Calculations on dibismuth tritelluride in C2/m with r2SCAN+D4 yield a conventional cell volume (20 atoms) of 704.6 Å³. With DFT (PBEsol), we obtain for orthorhombic lead difluoride a cell volume V (Z = 4) of 188.8 Å³. Calculations on ThOSe in P4/nmm with r2SCAN+rVV10 yield a conventional cell volume of 114.1 Å³ and a number of atoms in the cell of 6. Calculations on LiZr$_2$Sb$_3$ in P$\bar{4}$m2 with r2SCAN+rVV10 yield a unit cell volume (6 atoms) of 136.5 Å³. With HSE06 hybrid DFT, we obtain for chalcopyrite NaPN2 in I-42d a cell volume V (16 atoms) of 171.8 Å³ and a volume per atom of 10.74 Å³. Calculations on Gd$_3$TaO$_7$ in Cmcm with r2SCAN meta-GGA yield a unit-cell volume (Z = 4) of 595.3 Å³ and a volume per atom of 13.53 Å³. Calculations on Sc$_2$RhAl$_3$ in Cmcm with r2SCAN meta-GGA yield a unit cell volume of 410.2 Å³, a number of formula units Z of 4 and a volume per atom of 17.09 Å³. Calculations on BAlSb2 in R3m with DFT (PBE) yield a unit cell volume (hexagonal axes, 12 atoms) of 290.7 Å³.